Calculated properties

## 24R-SiC in R3m, B on Si's site
derived from HSE06, and from the study of a defect (r2SCAN, against HSE06's band edges, with one trapped carrier's self-interaction removed) results
energy separation between the dopant's acceptor level and the closer band edge: 0.40 eV